Computed values

With PBEsol, we obtain for tetragonal Cu2 Lu1 O4 (I41/a) a unit cell volume of 292.6 Å³, a number of formula units Z of 4 and a volume per atom of 10.45 Å³.
With r2SCAN+rVV10, we obtain for orthorhombic thallium cadmium triiodide (Pnma) a unit cell volume of 722.8 Å³ and a number of atoms in the cell of 20.
With r2SCAN, we obtain for hexagonal B1 Gd1 Ir4 (P6/mmm) a unit cell volume (Z = 2) of 185.5 Å³.
With r2SCAN+rVV10, we obtain for triclinic As2 Se5 Zr1 (P-1) a unit cell volume of 849.3 Å³ and a number of formula units Z of 4.
Calculations on monoclinic S5 Sc6 (C2/m) with HSEsol+SOC yield a unit cell volume of 395.0 Å³ and a number of formula units Z of 2.
Calculations on L12 VIr3 with PBEsol yield a unit cell volume (4 atoms) of 54.65 Å³ and a volume per atom of 13.66 Å³.
With PBEsol, we obtain for monoclinic Be2 Hg2 S3 Te1 (Cm) a unit cell volume of 341.3 Å³ and a number of formula units Z of 2.
With rev-vdW-DF2, we obtain for tetragonal Ge1 O2 Sn1 (P4/nmm) a unit cell volume of 129.1 Å³ and a number of formula units Z of 2.
With r2SCAN, we obtain for tetragonal Cr1 O6 W1 (P4/nmm) a unit cell volume of 224.3 Å³ and a number of formula units Z of 2.
With PBE, we obtain for InScAl2O6 (P21/c) a unit cell volume of 225.1 Å³, a number of formula units Z of 2 and a volume per atom of 11.26 Å³.
With PBE+D3(BJ), we obtain for orthorhombic F4 Ge1 Mo1 N2 (Amm2) (remark: doubtful) a unit cell volume (Z = 2) of 239.8 Å³ and a volume per atom of 14.99 Å³.
Calculations on monoclinic Al3 Ca2 Rh2 (C2/m) with r2SCAN yield a unit cell volume of 277.8 Å³ and a number of atoms in the cell of 14.
With LDA, we obtain for tetragonal Au1 Ti2 V2 (I4/mmm) a unit cell volume of 145.1 Å³ and a number of formula units Z of 2.
Calculations on rock-salt europium monoxide with r2SCAN+rVV10 yield a unit cell volume of 126.5 Å³ and a number of atoms in the cell of 8.
With r2SCAN, we obtain for rhombohedral Au1 In1 Se2 (R-3m) a unit cell volume (hexagonal axes, 12 atoms) of 331.3 Å³.
With SevenNet-0 (machine-learned potential), we obtain for cubic LaAlO3 (Pm-3m) a unit cell volume (5 atoms) of 55.36 Å³ and a volume per atom of 11.07 Å³.